Computed values

With DFT-r2SCAN, we obtain for the Ba-Mg-Ga compound Ba6MgGa2 [Immm] a unit cell volume (Z = 4) of 1670 Å³ and a volume per atom of 46.38 Å³.
With DFT-r2SCAN, we obtain for the La-Y-Co compound La2Y3Co2 [C2/m] a unit cell volume (14 atoms) of 405.3 Å³.
With DFT-PBEsol, we obtain for Ca2Zn3O5 (calcium zinc oxide) [R3m] a cell volume V (hexagonal axes, Z = 3) of 416.4 Å³.
Calculations on cubic double perovskite CoFeO6Sr2 with DFT-PBEsol yield a cell volume (Z = 4) of 430.4 Å³ and a volume per atom of 10.76 Å³.
Calculations on AgGeSiTe4 [P4/nmm] with r2SCAN+rVV10 yield a cell volume of 365.3 Å³, a number of atoms in the cell of 14 and a volume per atom of 26.09 Å³.
Calculations on Sc2Te3 [C2/m] with r2SCAN+rVV10 yield a unit cell volume of 597.0 Å³ and a number of formula units Z of 4.
With r2SCAN+rVV10, we obtain for BrClPb [Pnma] a conventional cell volume (12 atoms) of 325.4 Å³.
Calculations on HfGe3O8 [C2/m] with DFT (LDA) yield a unit cell volume (Z = 2) of 238.0 Å³.